{"formula": "Al2BaAs2", "sg": "P21/c", "case": "electron transport", "xc": "HSE06 + spin-orbit coupling", "thermoelectric power (TEP) at 600 K with doping of 1e+18 per cubic centimetre [μV/K]": -606, "thermoelectric power (TEP) at 600 K with doping of 1e+19 per cubic centimetre [μV/K]": -409, "thermoelectric power (TEP) at 600 K with doping of 1e+20 per cubic centimetre [μV/K]": -224, "thermoelectric power (TEP) at 600 K with doping of 1e+21 per cubic centimetre [μV/K]": -84}
{"formula": "TiCsAt3", "sg": "P63/mmc", "xc": "r2SCAN + spin-orbit coupling", "magnetocrystalline anisotropy energy per unit volume [MJ/m³]": 0.93, "magnetocrystalline anisotropy energy [meV per magnetic atom]": 1.2}
{"formula": "Zn4Tm8Ba5O21", "sg": "I4/m", "xc": "r2SCAN", "high-frequency dielectric constant": 4.14, "ionic dielectric constant": 13.9, "refractive index": 2.04, "birefringence Δn": 0.003, "below-gap reflectance": 0.116, "electronic part of the polarisability (α_el) [Å³ per formula unit]": 63.6}
{"formula": "Ba2Y2O5", "sg": "C2/m", "case": "K on Ba's site", "xc": "r2SCAN with HSE06 band edges", "(-/0) acceptor level above the valence band [eV]": 0.90, "(-/0) acceptor level below the conduction band [eV]": 3.45}